Calculated properties

Within r²SCAN, Zn2Rh3Ge (P-3m1) is found to have a PDOS(E_F) of rhodium 4d orbitals per eV per atom of Rh of 0.34, a PDOS(E_F) of zinc 3d orbitals per eV per atom of Zn of 0.008, a PDOS(E_F) of germanium 4s orbitals per eV per atom of Ge of 0.025 and a PDOS(E_F) of germanium 4p orbitals per eV per atom of Ge of 0.091.
Within r²SCAN, Ga5InSr5 (P-6m2) is found to have a PDOS(E_F) of strontium 4d orbitals per eV per atom of Sr of 0.50, a PDOS(E_F) of indium 5s orbitals per eV per atom of In of 0.011, a PDOS(E_F) of indium 5p orbitals per eV per atom of In of 1.60, a PDOS(E_F) of gallium 4s orbitals per eV per atom of Ga of 0.035 and a PDOS(E_F) of gallium 4p orbitals per eV per atom of Ga of 0.38.
CrWTa2 (P4/mmm) was studied in r²SCAN, where its PDOS(E_F) of tantalum 5d orbitals per eV per atom of Ta equals 0.47, its PDOS(E_F) of tungsten 5d orbitals per eV per atom of W equals 0.70 and its PDOS(E_F) of chromium 3d orbitals per eV per atom of Cr equals 1.01.
PtRhLa3 (P21/m) was studied in r²SCAN, where its PDOS(E_F) of lanthanum 5d orbitals per eV per atom of La equals 0.86, its PDOS(E_F) of lanthanum 4f orbitals per eV per atom of La equals 0.086, its PDOS(E_F) of rhodium 4d orbitals per eV per atom of Rh equals 0.15 and its PDOS(E_F) of platinum 5d orbitals per eV per atom of Pt equals 0.11.
CoCuS4 (P2/m) was studied in r²SCAN, where its PDOS(E_F) of copper 3d orbitals per eV per atom of Cu equals 0.37, its PDOS(E_F) of cobalt 3d orbitals per eV per atom of Co equals 0.67 and its PDOS(E_F) of sulfur 3p orbitals per eV per atom of S equals 0.30.
Pt5Pd2Ni5 (C2/m) was studied in r²SCAN, where its PDOS(E_F) of nickel 3d orbitals per eV per atom of Ni equals 1.41, its PDOS(E_F) of palladium 4d orbitals per eV per atom of Pd equals 0.67 and its PDOS(E_F) of platinum 5d orbitals per eV per atom of Pt equals 0.70.
InCrCo2 Heusler alloy was studied in r²SCAN, where its PDOS(E_F) of cobalt 3d orbitals per eV per atom of Co equals 0.71, its PDOS(E_F) of chromium 3d orbitals per eV per atom of Cr equals 1.33, its PDOS(E_F) of indium 5s orbitals per eV per atom of In equals 0.070 and its PDOS(E_F) of indium 5p orbitals per eV per atom of In equals 0.28.
Within r²SCAN, Ag6InO8Cl (Fm-3m) is found to have a PDOS(E_F) of silver 4d orbitals per eV per atom of Ag of 0.55, a PDOS(E_F) of indium 5s orbitals per eV per atom of In of 0.00, a PDOS(E_F) of indium 5p orbitals per eV per atom of In of 0.069, a PDOS(E_F) of chlorine 3p orbitals per eV per atom of Cl of 0.12 and a PDOS(E_F) of oxygen 2p orbitals per eV per atom of O of 0.51.
Within r²SCAN, AuNiLa (P21/c) is found to have a PDOS(E_F) of lanthanum 5d orbitals per eV per atom of La of 0.72, a PDOS(E_F) of lanthanum 4f orbitals per eV per atom of La of 0.084, a PDOS(E_F) of nickel 3d orbitals per eV per atom of Ni of 0.46 and a PDOS(E_F) of gold 5d orbitals per eV per atom of Au of 0.060.
Within r2SCAN+rVV10, KCs2Te3 (Cmcm) is found to have a PDOS(E_F) of tellurium 5s orbitals per eV per atom of Te of 0.007 and a PDOS(E_F) of tellurium 5p orbitals per eV per atom of Te of 0.60.
Within r²SCAN, GaPt4Sc2Si (Amm2) is found to have a PDOS(E_F) of scandium 3d orbitals per eV per atom of Sc of 0.34, a PDOS(E_F) of platinum 5d orbitals per eV per atom of Pt of 0.13, a PDOS(E_F) of gallium 4s orbitals per eV per atom of Ga of 0.029, a PDOS(E_F) of gallium 4p orbitals per eV per atom of Ga of 0.27 and a PDOS(E_F) of silicon 3p orbitals per eV per atom of Si of 0.23.
Fe5Se4 (I4/m) was studied in r²SCAN, where its PDOS(E_F) of iron 3d orbitals per eV per atom of Fe equals 0.46 and its PDOS(E_F) of selenium 4p orbitals per eV per atom of Se equals 0.24.
Within r2SCAN+U, RuCuSrO5 (C2/c) is found to have a PDOS(E_F) of strontium 4d orbitals per eV per atom of Sr of 0.048, a PDOS(E_F) of copper 3d orbitals per eV per atom of Cu of 0.29, a PDOS(E_F) of ruthenium 4d orbitals per eV per atom of Ru of 1.06 and a PDOS(E_F) of oxygen 2p orbitals per eV per atom of O of 0.38.
HfZrMo (I4mm) was studied in r²SCAN, where its PDOS(E_F) of hafnium 5d orbitals per eV per atom of Hf equals 0.81, its PDOS(E_F) of zirconium 4d orbitals per eV per atom of Zr equals 0.90 and its PDOS(E_F) of molybdenum 4d orbitals per eV per atom of Mo equals 1.12.
Within r²SCAN, Ir2La4F (Fd-3m) is found to have a PDOS(E_F) of lanthanum 5d orbitals per eV per atom of La of 0.73, a PDOS(E_F) of lanthanum 4f orbitals per eV per atom of La of 0.082, a PDOS(E_F) of iridium 5d orbitals per eV per atom of Ir of 0.085 and a PDOS(E_F) of fluorine 2p orbitals per eV per atom of F of 0.046.
Pt9Mn2Sc (P4/mmm) was studied in r²SCAN, where its PDOS(E_F) of scandium 3d orbitals per eV per atom of Sc equals 0.21, its PDOS(E_F) of manganese 3d orbitals per eV per atom of Mn equals 0.22 and its PDOS(E_F) of platinum 5d orbitals per eV per atom of Pt equals 0.83.
Y3Rh9Si2Bi3 (P-62m) was studied in r²SCAN, where its PDOS(E_F) of yttrium 4d orbitals per eV per atom of Y equals 0.33, its PDOS(E_F) of rhodium 4d orbitals per eV per atom of Rh equals 0.38, its PDOS(E_F) of silicon 3p orbitals per eV per atom of Si equals 0.13, its PDOS(E_F) of bismuth 6s orbitals per eV per atom of Bi equals 0.074 and its PDOS(E_F) of bismuth 6p orbitals per eV per atom of Bi equals 0.23.
InPd2Ho2 (P4/mbm) was studied in r²SCAN, where its PDOS(E_F) of holmium 5d orbitals per eV per atom of Ho equals 0.59, its PDOS(E_F) of palladium 4d orbitals per eV per atom of Pd equals 0.12, its PDOS(E_F) of indium 5s orbitals per eV per atom of In equals 0.036 and its PDOS(E_F) of indium 5p orbitals per eV per atom of In equals 0.58.
Within r²SCAN, Rb4O6 (Fdd2) is found to have a PDOS(E_F) of oxygen 2p orbitals per eV per atom of O of 0.65.
AgNiLaGe2 (I-4m2) was studied in r²SCAN, where its PDOS(E_F) of lanthanum 5d orbitals per eV per atom of La equals 0.52, its PDOS(E_F) of lanthanum 4f orbitals per eV per atom of La equals 0.086, its PDOS(E_F) of nickel 3d orbitals per eV per atom of Ni equals 0.68, its PDOS(E_F) of silver 4d orbitals per eV per atom of Ag equals 0.078, its PDOS(E_F) of germanium 4s orbitals per eV per atom of Ge equals 0.037 and its PDOS(E_F) of germanium 4p orbitals per eV per atom of Ge equals 0.29.
Within r²SCAN, Pt2PdTi2 (P4/mbm) is found to have a PDOS(E_F) of titanium 3d orbitals per eV per atom of Ti of 0.71, a PDOS(E_F) of palladium 4d orbitals per eV per atom of Pd of 0.30 and a PDOS(E_F) of platinum 5d orbitals per eV per atom of Pt of 0.17.
Sm3Ni6Ga2 (Im-3m) was studied in r²SCAN, where its PDOS(E_F) of samarium 5d orbitals per eV per atom of Sm equals 0.87, its PDOS(E_F) of nickel 3d orbitals per eV per atom of Ni equals 0.48, its PDOS(E_F) of gallium 4s orbitals per eV per atom of Ga equals 0.037 and its PDOS(E_F) of gallium 4p orbitals per eV per atom of Ga equals 0.78.
AgPt5Mg6 (P2/m) was studied in r²SCAN, where its PDOS(E_F) of platinum 5d orbitals per eV per atom of Pt equals 0.12 and its PDOS(E_F) of silver 4d orbitals per eV per atom of Ag equals 0.036.
Within r²SCAN, PtHfY (Pnma) is found to have a PDOS(E_F) of yttrium 4d orbitals per eV per atom of Y of 0.77, a PDOS(E_F) of hafnium 5d orbitals per eV per atom of Hf of 0.74 and a PDOS(E_F) of platinum 5d orbitals per eV per atom of Pt of 0.14.